Simulation summary

DFT-r2SCAN gives CrPd9Zn2 (P4/mmm) a largest sphere-integrated spin magnetic moment of 3.35 μB. r²SCAN+rVV10 predicts that hexagonal NbSe4Ta (P-6m2, hexagonal) has a largest sphere-integrated spin magnetic moment of 0.51 μB.